Crystal	Symmetry	System	Theory	DMFT refractive index n in the long-wavelength limit
PrMoO₃	Pnma	double counting: following, bands: r2scan, kelvin: 600, wavelength: 633	r2SCAN+DMFT at 600 K with no U on the anions, paramagnetic, at long wavelengths	2.72